Simulation summary

compound, space group, functional, result
C12H8MoN2O4Zn, P21/m, HSE06, calculated min. direct gap 3.55 eV; calculated SOC-corrected band gap 3.48 eV
PbPtF₆, R3̄m, HSE06, calculated min. direct gap 4.34 eV; calculated SOC-corrected band gap 3.60 eV; calculated minimum direct band gap with spin-orbit coupling 3.87 eV
Tl2AcBiS4, P2/m, r2SCAN+rVV10, calculated min. direct gap 1.33 eV; calculated SOC-corrected band gap 0.42 eV
Na₃Cr₃SiSe₈, R3̄m, HSE06, calculated min. direct gap 1.27 eV